{"compound": "stishovite (SiO2)", "space_group": "P42/mnm", "method": "non-SCC DFTB (tight binding)", "total-energy difference E − E_P1 [meV atom⁻¹]": 137.5}